Simulation summary

* NaAuF4 in I4/mcm: DFT (r2SCAN) maximum polar-mode LO frequency ω$_{LO}$ 626 cm-1
* K$_2$Au$_3$ in Immm: DFT (r2SCAN) crystal density 8.22 g cm⁻³, energy relative to the most stable decomposition products -32 meV/atom, cohesive energy (E$_{coh}$) 2.76 eV atom⁻¹, D(E$_F$) 0.21 per eV per atom
* Al$_2$O$_3$-TiO$_2$-La$_2$O$_3$ glass (molar ratio 47.3:45:7.8): r2SCAN+rVV10 (remark: a learned potential made the glass; this method failed its lab check; its conductivities tend to be low) thermal conductivity (Allen-Feldman, 300 K) 1.21 W/(m K), 300 K thermal diffusivity 0.486 mm²/s
* Ni2Se3 in R-3c: DFT (r2SCAN) Fermi-level DOS projected onto Ni 3d orbitals (per eV per Ni atom) 0.54, Fermi-level DOS projected onto Se 4p orbitals (per eV per Se atom) 0.41
* MnCo3B4 in Pm: DFT (r2SCAN) volume per atom 7.8 A^3/atom
* Mg2NiZn in Fm-3m: DFT (LDA) calculated E$_{gap}$ 0.00 eV
* KSr$_2$MnBr$_8$ in P2/m: r2SCAN+U+rVV10 electron effective mass m* 17.00 m0
* ScGaAlN$_3$ in P3m1, uniaxial [1$\bar{1}$00] strain of -0.5%: DFT-PBEsol lowest zone-centre optic mode frequency (negative when imaginary) 132.3 cm-1, mean κ$_{lat}$ (T = 300 K) 10.71 W/(m K), phonon thermal conductivity perpendicular to the c-axis at 300 K 12.09 W/(m K), c-axis phonon thermal conductivity κ$_{ph}$ at T = 300 K 7.957 W/(m K), average κ$_L$ at 300 K (isotopically pure) 10.75 W/(m K)
* ZnCrF$_5$ in C2/c: r2SCAN+U (remark: elastically unstable) elastic constant C$_{46}$ 10.8 GPa
* Eu$_3$Rh$_8$B$_6$ in Fmmm: DFT (r2SCAN) ε′(633 nm) 1.3, Im(ε) at 633 nm 18
* Li$_6$Sn$_4$S$_5$ (310) surface in C2/m: r2SCAN+rVV10 surface energy 0.49 J m⁻²
* P6/mmm SrPd5(0001) on Fd-3m Ge(111): r2SCAN+rVV10 (remark: this method failed a lab check: work of separation) ideal work of separation (W$_{sep}$) 2.89 J m⁻²